When Cu6GaO8 (I4/mmm) is calculated with DFT-HSE06, the density of electronic states g(E) within roughly 0.4 eV on either side of the Fermi level is 0.331 states/eV per atom.